Simulation summary

With DFT-PBEsol, we obtain for Mo₂Co₃Pt (No. 187) a formation energy per atom of 0.12 eV atom⁻¹.
With r2SCAN+rVV10, we obtain for SrAgSbSe₃ (No. 11) an E_hull of 56 meV per atom, a cohesive energy Ec of 3.57 eV atom⁻¹, a ρ of 5.86 g/cm^3 and a ΔEf with SOC of -0.894 eV atom⁻¹.
Calculations on a sheet of PH4I (P4/nmm) (3 layers) with HSE06+D3 yield a cleavage energy Ecl of 0.75 J/m^2.
With DFT (r2SCAN), we obtain for Ca₃Sc₂TaN₆ (No. 12) a shear modulus of 112 GPa, an elastic modulus (E) of 275 GPa, a negative ratio of transverse to axial strain of 0.23, a ρ of 5.20 g/cm^3, a bulk modulus of 169 GPa and a universal anisotropy index A^U of 0.05.